First-principles data

MoNb2ZrS8 (space group P3m1) was studied in r2SCAN+D3(BJ), where its conventional cell volume (12 atoms) equals 237.3 Å³.